When AuS2I (space group C2221) is calculated with SCAN+rVV10, the formation energy is -0.16 eV/atom.